Computed values

Q: What does r2SCAN with HSE06 band edges give for a fluorine dopant on an oxygen site in 2H-CuInO<sub>2</sub> (P6<sub>3</sub>/mmc) (Δμ at the growth limit of lowest defect ΔH<sub>f</sub>)?
A: The formation energy with Fermi level in mid gap is 1.15 eV.

Q: What does r2SCAN with HSE06 band edges give for a nitrogen dopant on an arsenic site in monoclinic As<sub>2</sub>Zn (4e position (0.07, 0.74, 0.89), grown under conditions most conducive to this defect)?
A: The formation energy with Fermi level in mid gap is 2.01 eV.

Q: What does r2SCAN with HSE06 band edges give for an interstitial aluminum atom in cubic O<sub>3</sub>Y<sub>2</sub> (Δμ at the growth limit of lowest defect ΔH<sub>f</sub>) (remark: further charges may be stable)?
A: The formation energy with Fermi level in mid gap is -0.42 eV.

Task: estimate the r2SCAN with HSE06 band edges result for a fluorine dopant on an oxygen site in monoclinic La<sub>2</sub>O<sub>6</sub>PdZn (P2<sub>1</sub>/c) (Wyckoff position 4e at (0.34, 0.21, 0.05), chemical potentials fixed by the host's decomposition products).
Answer: formation energy with Fermi level in mid gap 0.93 eV